tetragonal CdAg₂GeSe₄ (I4̄2m) / r²SCAN / conventional cell volume 423.2 Å³ / number of atoms in the cell 16
tetragonal ZrHfGe₂As₂ (P4mm) / r²SCAN / unit cell volume (6 atoms) 112.1 Å³
CaMgTl2I6 (Pm) / rVV10 / unit cell volume 393.8 Å³ / number of formula units Z 1
trigonal YGd₂HO₃ClF (P3̄m1) / r2SCAN+rVV10 / unit-cell volume 280.1 Å³ / number of formula units Z 2 / volume per atom 15.56 Å³
In2TaVO8 (Amm2) / PET-OMAD-S (machine-learned potential) / cell volume (Z = 2) 340.9 Å³ / volume per atom 14.21 Å³
B20 cobalt monosilicide / MACE-MPA-0 (machine-learned potential) / cell volume V (Z = 4) 85.90 Å³
rhombohedral Co₇Mo₃W₂Nb (R3m) / GGA-PBEsol / unit-cell volume (hexagonal axes, 39 atoms) 485.9 Å³ / volume per atom 12.46 Å³
tetragonal Cd₄Au₅ (I4/mmm) / PET-MAD-S 1.6 (machine-learned potential) / cell volume 338.9 Å³ / number of formula units Z 2
tetragonal PtSO₄ (platinum(II) sulfate) (P4₂/m) / HSEsol / volume of the unit cell (12 atoms) 165.6 Å³
CsZnSb (P63/mmc) / r²SCAN / unit cell volume (6 atoms) 219.8 Å³
B5N2P2As (Cm) / GFN1-xTB (tight binding) / unit cell volume 191.0 Å³ / number of atoms in the cell 20
hexagonal ZrC₂ (P6/mmm) / r2SCAN+SOC / volume of the conventional unit cell (3 atoms) 29.49 Å³ / volume per atom 9.829 Å³